compound  space group  system  method  first-shell Sn bond distance (max.) [Å]  strain averaged over the two transverse directions [%]
Zn2Sn2BiAsSb2  P1  -1.2% uniaxial strain along [001]  PBEsol  2.881  0.346